DFT results

Crystal & System & Theory & Remark & Result \\
\hline
non-crystalline O-Zn-Sn (20 at.% Zn and 20 at.% Sn, balance O) & N atom occupying an O site (N_{O}), mean across sites & HSE06 hybrid DFT & this method failed its lab check; a learned potential made the glass & U_eff (q = 0) 0.16 eV \\
non-crystalline O-Al (40 at.% Al, balance O) & Ta atom occupying an Al site (Ta_{Al}), mean across sites & HSE06 hybrid DFT & this method failed its lab check; a learned potential made the glass & U_eff (q = +1) 0.85 eV; U_eff (q = 0) 0.75 eV \\
non-crystalline O-Ta (28.6 at.% Ta, balance O) & O self-interstitial (Oᵢ), mean across sites & HSE06 hybrid DFT & this method failed its lab check; a learned potential made the glass & U_eff (q = 0) 0.59 eV; U_eff (q = -1) -0.83 eV \\